[LDA] PtCu2Al (P4/mmm): unit-cell volume (4 atoms) = 49.87 Å³, volume per atom = 12.47 Å³
[r²SCAN] Y2Mg2B2N5Cl (#166): unit cell volume (hexagonal axes) = 501.1 Å³, number of atoms in the cell = 36
[WC] Cs2CaO2 (#164): cell volume V (5 atoms) = 114.9 Å³, volume per atom = 22.98 Å³
[r2SCAN+rVV10] RbAuHfTe3 (P21/m): unit cell volume = 374.8 Å³, number of formula units Z = 2
[r²SCAN] ScVN (#129): cell volume V = 74.94 Å³, number of formula units Z = 2, volume per atom = 12.49 Å³
[rMS-RPBEl] ZrO2 (P42/nmc): unit cell volume (Z = 2) = 69.60 Å³
[PBEsol] pyrite-type OsSe2: cell volume (12 atoms) = 209.9 Å³, volume per atom = 17.49 Å³
[r2SCAN+rVV10] Cs3HClF (P21/m): cell volume (Z = 2) = 395.3 Å³
[r²SCAN] Ag2CaGeS4 (I222): cell volume V (Z = 2) = 350.4 Å³
[r²SCAN] ScFe4B (#191): volume of the unit cell = 148.2 Å³, number of atoms in the cell = 12
[r²SCAN] Tl2TeI6 (#14): volume of the unit cell (18 atoms) = 763.7 Å³
[r²SCAN] Nb3Ga (#123): cell volume V (Z = 4) = 276.0 Å³
[PET-OMat-S (machine-learned potential)] Ti2Te (#139): volume of the unit cell = 110.7 Å³, number of formula units Z = 2, volume per atom = 18.45 Å³
[PET-OMat-S (machine-learned potential)] MgPt2Al (I4/mmm): conventional cell volume = 121.1 Å³, number of formula units Z = 2
[r²SCAN] Lu6P2SbAs3 (#8): conventional cell volume (24 atoms) = 552.5 Å³
[rev-vdW-DF2] Nb2TaMo (#35): unit cell volume (Z = 2) = 138.1 Å³